{"formula": "ScBr2Cl", "sg": "Pm, #6", "xc": "GGA-PBE", "remark": "doubtful: it relaxed to a cell whose proportions differ from the given one's by over 8%", "volume of the conventional unit cell [Å³]": 319.5, "number of formula units Z": 2}
{"formula": "Hf2W3Zn", "sg": "R-3m, #166", "xc": "r²SCAN", "volume of the conventional unit cell (hexagonal axes) [Å³]": 316.8, "number of formula units Z": 3}
{"formula": "AgAlSiO4", "sg": "I-4", "xc": "GGA-PBEsol", "volume of the conventional unit cell [Å³]": 185.8, "number of formula units Z": 2}
{"formula": "Ag2SbAsSe4", "sg": "Imma, #74", "xc": "r²SCAN", "volume of the conventional unit cell (32 atoms) [Å³]": 723.5}
{"formula": "CsK2YNb2O8", "sg": "P-3m1, #164", "xc": "SevenNet-l3i5 (machine-learned potential)", "volume of the conventional unit cell [Å³]": 272.1, "number of atoms in the cell": 14}
{"formula": "nickel subsulphide", "sg": "R32, #155", "xc": "rVV10", "volume of the conventional unit cell (hexagonal axes, Z = 3) [Å³]": 207.4}
{"formula": "Sr2IrH5", "sg": "I4mm, #107", "xc": "HSE", "volume of the conventional unit cell [Å³]": 222.5, "number of formula units Z": 2}
{"formula": "ordered Hf0.5Zr1.5C", "sg": "R-3m, #166", "xc": "r²SCAN", "volume of the conventional unit cell (hexagonal axes) [Å³]": 619.2, "number of atoms in the cell": 36, "volume per atom [Å³]": 17.20}
{"formula": "Na2AsPS4", "sg": "P1", "xc": "r²SCAN+D3(BJ)", "volume of the conventional unit cell [Å³]": 179.3, "number of formula units Z": 1}
{"formula": "Cs4Co2Al2O9", "sg": "P-3, #147", "xc": "r²SCAN+U", "volume of the conventional unit cell [Å³]": 348.7, "number of atoms in the cell": 17}
{"formula": "Fe2CoNi", "sg": "P4/mmm, #123", "xc": "SevenNet-0 (machine-learned potential)", "volume of the conventional unit cell [Å³]": 137.7, "number of atoms in the cell": 12}
{"formula": "ordered ZrSiTe0.5Se0.5", "sg": "P4mm, #99", "xc": "mBEEF", "remark": "doubtful: it relaxed to a cell whose proportions differ from the given one's by over 8%", "volume of the conventional unit cell [Å³]": 137.0, "number of atoms in the cell": 6}
{"formula": "SnSiO4", "sg": "I41md", "xc": "GGA-PBEsol", "volume of the conventional unit cell (24 atoms) [Å³]": 240.5, "volume per atom [Å³]": 10.02}
{"formula": "FeCo2Be", "sg": "P4/mmm, #123", "xc": "r²SCAN", "volume of the conventional unit cell [Å³]": 40.68, "number of atoms in the cell": 4}
{"formula": "WRu", "sg": "P4/nmm, #129", "xc": "MS1", "volume of the conventional unit cell [Å³]": 117.6, "number of formula units Z": 4}
{"formula": "Ga2Al2P3As", "sg": "Amm2", "xc": "GFN1-xTB (tight binding)", "volume of the conventional unit cell [Å³]": 352.6, "number of formula units Z": 2}
{"formula": "NaLaHf2O6", "sg": "I-42m", "xc": "r²SCAN", "volume of the conventional unit cell (20 atoms) [Å³]": 263.4}
{"formula": "GeSbS3", "sg": "R3m, #160", "xc": "LDA", "volume of the conventional unit cell (hexagonal axes) [Å³]": 306.2, "number of atoms in the cell": 15}
{"formula": "TaNbB", "sg": "Cmcm, #63", "xc": "r²SCAN+rVV10", "volume of the conventional unit cell [Å³]": 161.9, "number of atoms in the cell": 12, "volume per atom [Å³]": 13.49}
{"formula": "Nb3GaN", "sg": "Cmcm, #63", "xc": "r²SCAN+SOC", "volume of the conventional unit cell (Z = 4) [Å³]": 290.3}
{"formula": "CsNa2TlF6", "sg": "R3, #146", "xc": "r²SCAN", "volume of the conventional unit cell (hexagonal axes) [Å³]": 508.5, "number of atoms in the cell": 30}
{"formula": "FePtNi6", "sg": "Fm-3m, #225", "xc": "MACE-MPA-0 (machine-learned potential)", "volume of the conventional unit cell (Z = 4) [Å³]": 376.7}
{"formula": "Na3AsSe3", "sg": "P213, #198", "xc": "GGA-PBEsol", "volume of the conventional unit cell (28 atoms) [Å³]": 683.1}
{"formula": "Ga2AlN3", "sg": "P3m1, #156", "xc": "GGA-PBEsol", "volume of the conventional unit cell (12 atoms) [Å³]": 132.8, "volume per atom [Å³]": 11.07}
{"formula": "Ti3ZnN", "sg": "Pm-3m, #221", "xc": "GGA-PBEsol", "volume of the conventional unit cell (Z = 1) [Å³]": 66.90}
{"formula": "Y2TaNbO8", "sg": "C2, #5", "xc": "SevenNet-0 (machine-learned potential)", "volume of the conventional unit cell [Å³]": 305.0, "number of formula units Z": 2}
{"formula": "AlNi2Cu5", "sg": "C2/m, #12", "xc": "EAM (force field)", "volume of the conventional unit cell [Å³]": 194.2, "number of atoms in the cell": 16}
{"formula": "zirconium oxide", "sg": "P42/nmc, #137", "xc": "GGA-PBE", "volume of the conventional unit cell (6 atoms) [Å³]": 69.54}
{"formula": "ordered Si1.5Sn0.5C", "sg": "P321, #150", "xc": "GGA-PBEsol", "volume of the conventional unit cell [Å³]": 173.8, "number of atoms in the cell": 12}
{"formula": "Na3Ga(HPO4)(PO4)(OH)", "sg": "C2/m", "xc": "r²SCAN", "volume of the conventional unit cell (Z = 4) [Å³]": 768.4}
{"formula": "TaVMoP3", "sg": "Cm, #8", "xc": "PET-MAD-S 1.6 (machine-learned potential)", "volume of the conventional unit cell [Å³]": 173.9, "number of formula units Z": 2, "volume per atom [Å³]": 14.49}
{"formula": "NaB4CN3", "sg": "Cmcm, #63", "xc": "r²SCAN", "volume of the conventional unit cell (36 atoms) [Å³]": 416.9}